Interstitial Cl in amorphous SiO2 was studied in HSE06 (remark: this method failed its lab check; a learned potential made the glass; HSE06 spreads holes too much in silica), where its standard deviation of the (+1/0) charge transition level above the VBM across sites equals 0.31 eV and its standard deviation of the (0/-1) charge transition level above the VBM across sites equals 0.18 eV.

A Si atom occupying a Ti site (Si_Ti) in amorphous SrTiO3 was studied in HSE06 (remark: this method failed its lab check; a learned potential made the glass), where its standard deviation of the (+1/0) charge transition level above the VBM across sites equals 0.22 eV.

Within HSE06, As on N's site in amorphous Si3N4 (remark: this method failed its lab check in oxides; a learned potential made the glass) is found to have a standard deviation of the (+1/0) charge transition level above the VBM across sites of 0.41 eV.

Within HSE06, Fe on Ga's site in amorphous Ga2O3 (remark: this method failed its lab check; a learned potential made the glass) is found to have a standard deviation of the (+1/0) charge transition level above the VBM across sites of 0.45 eV and a standard deviation of the (0/-1) charge transition level above the VBM across sites of 0.31 eV.

A Ge atom occupying a Si site (Ge_Si) in amorphous HfSiO4 was studied in HSE06 (remark: this method failed its lab check; a learned potential made the glass), where its standard deviation of the (0/-1) charge transition level above the VBM across sites equals 0.32 eV, its standard deviation of the (-1/-2) charge transition level above the VBM across sites equals 0.39 eV and its standard deviation of the (0/-2) charge transition level above the VBM across sites equals 0.31 eV.

Within HSE06, a vanadium atom occupying an In site in amorphous In2O3 (remark: this method failed its lab check; a learned potential made the glass; often metastable) is found to have a standard deviation of the (+1/0) charge transition level above the VBM across sites of 0.43 eV.

Within HSE06, electrons trapped by the film itself in amorphous Nb2O5 (remark: this method failed its lab check; a learned potential made the glass) is found to have a standard deviation of the (0/-1) charge transition level above the VBM across sites of 0.12 eV, a standard deviation of the (-1/-2) charge transition level above the VBM across sites of 0.33 eV and a standard deviation of the (0/-2) charge transition level above the VBM across sites of 0.17 eV.

A Sn atom occupying an Y site (Sn_Y) in amorphous Y2O3 was studied in HSE06 (remark: this method failed its lab check; a learned potential made the glass), where its standard deviation of the (+1/0) charge transition level above the VBM across sites equals 0.31 eV, its standard deviation of the (0/-1) charge transition level above the VBM across sites equals 0.33 eV and its standard deviation of the (+1/-1) charge transition level above the VBM across sites equals 0.26 eV.

A La atom occupying an Al site (La_Al) in amorphous Al3NO3 was studied in HSE06 (remark: this method failed its lab check in oxides; a learned potential made the glass; often metastable; the carrier often lies away from the defect), where its standard deviation of the (0/-1) charge transition level above the VBM across sites equals 0.58 eV.

P on Si's site in amorphous ZrSiO4 was studied in HSE06 (remark: this method failed its lab check; a learned potential made the glass; the carrier often lies away from the defect), where its standard deviation of the (+1/0) charge transition level above the VBM across sites equals 0.23 eV and its standard deviation of the (0/-1) charge transition level above the VBM across sites equals 0.49 eV.

Within HSE06, a Si-on-O antisite (Si_O) in amorphous Hf2Si2N2O5 (remark: this method failed its lab check in oxides; a learned potential made the glass) is found to have a standard deviation of the (+2/-1) charge transition level above the VBM across sites of 0.19 eV.

Within HSE06, an As atom occupying a Zr site (As_Zr) in amorphous ZrO2 (remark: this method failed its lab check; a learned potential made the glass) is found to have a standard deviation of the (+1/0) charge transition level above the VBM across sites of 0.24 eV, a standard deviation of the (0/-1) charge transition level above the VBM across sites of 0.33 eV and a standard deviation of the (+1/-1) charge transition level above the VBM across sites of 0.25 eV.